Computed values

When La5Ru2Sn [Fmmm] is calculated with r²SCAN, the density of states N(E) averaged over approximately EF ± 0.4 eV is 0.838 states/eV per atom.

We ran DD-RSH-CAM on P vacancy in CuAu-ordered InGaP2 [P-4m2] and found that its zero-phonon transition energy for hole capture by the q = 0 defect is 1.26 eV, its structural relaxation energy after a defect of charge 0 captures a hole is 0.37 eV, its mean phonon energy Eph for capture of a hole by the 0 charge state is 20 meV, its S (Huang–Rhys, lower bound) for h⁺ capture at q = 0 is 18.4, its classical barrier ΔEb for non-radiative hole capture in the 0 charge state is 0.52 eV and its luminescence peak if a centre of charge 0 captures a hole radiatively is 0.88 eV.

We ran r²SCAN on Mg4Pt7Ge6 [Im-3m] and found that its imaginary dielectric function ε2 (interband only) at 0.5 eV is 48, its imaginary dielectric function ε2 (interband only) at 0.75 eV is 35, its imaginary dielectric function ε2 (interband only) at 1 eV is 33, its imaginary dielectric function ε2 (interband only) at 1.25 eV is 29, its imaginary dielectric function ε2 (interband only) at 1.5 eV is 27 and its imaginary dielectric function ε2 (interband only) at 2 eV is 24.

When monolayer GeS on In(101) is calculated with r2SCAN+rVV10, the unrelaxed separation energy per unit area is 0.490 J/m2, the equilibrium interlayer distance deq is 3.06 Å, the contact work function is 3.95 eV and the sheet-induced vacuum level shift is 0.187 eV.

We ran PET-OMat-S (machine-learned potential) on Nb3VMo4 [P4/mmm] and found that its VRH shear modulus G is 50.90 GPa, its Young's modulus (Voigt–Reuss–Hill average) is 141.4 GPa, its elastic stiffness coefficient c11 is 334.6 GPa, its elastic stiffness coefficient c12 is 151.8 GPa, its elastic stiffness coefficient c13 is 150.4 GPa and its elastic stiffness coefficient c33 is 336.9 GPa.

We ran r²SCAN on Rb2SrTa2O7 [I4/mmm] and found that its electron band mass is 0.48 m₀.

We ran r2SCAN+rVV10 on CaLaAuTe3 [P21/m] and found that its effective electron mass at 5° to the a direction is 0.24 m₀, its electron effective mass along b is 0.33 m₀ and its electron effective mass in a direction tilted 5 degrees from the perpendicular to the ab plane is 1.4 m₀.

We ran PBEsol on K2MnS2 [Ibam] (uniaxially strained by -1.5% along [100]) and found that its electron band mass is 3.97 m₀.

Measurements on In(OH)3 (Im-3) find a band gap of 5.17 eV. When In(OH)3 [R-3] (single point on the r2SCAN geometry) is calculated with QSGW, the calculated minimum direct energy gap is 7.31 eV.

When La8AgZn2 [C2/m] is calculated with r²SCAN, the imaginary dielectric function ε2 (interband only) at 0.5 eV is 98, the imaginary dielectric function ε2 (interband only) at 0.75 eV is 65, the imaginary dielectric function ε2 (interband only) at 1 eV is 51, the imaginary dielectric function ε2 (interband only) at 1.25 eV is 41, the imaginary dielectric function ε2 (interband only) at 1.5 eV is 35 and the imaginary dielectric function ε2 (interband only) at 2 eV is 23.

We ran HSE06 with r2SCAN's spin-orbit shift on 1L-Sb2Te3/1L-GaS and found that its calculated bandgap of the bottom layer is 3.30 eV and its calculated bandgap of the top layer is 0.718 eV.

When YMg30CoO32 [P4/mmm] is calculated with r2SCAN+U, the magnetization M is 0.03 Bohr magnetons per atom.